Simulation summary

Calculations on RbSrAs (Pnma) (temperature: 300) with Boltzmann equation in PET-MAD, on a structure that the potential relaxed and DFT didn't yield a coherence (tunnelling) conductivity normalised to total κL at 300 K (BTE, MLIP force constants) of 10 %, a relative weight of the four-phonon channel in the scattering of phonons that carry heat, from MLIP-based Boltzmann transport at 300 K of 11 % and a κ-weighted median phonon MFP (MLIP, BTE, 300 K) of 13.1 nm.
With r²SCAN+D4, we obtain for orthorhombic PBrF2 (Pnma) a lattice energy of 32.0 kJ mol⁻¹.
With DFT-PBEsol, we obtain for tetragonal KCuTe (P4/nmm) a frequency of the lowest Γ-point optical mode (negative values denote imaginary frequencies) of -37.85 1/cm.
Calculations on orthorhombic Na2LiInAs2 (Ibam) with r²SCAN+rVV10 yield a shear modulus μ of 20 GPa and a Young modulus of 50 GPa.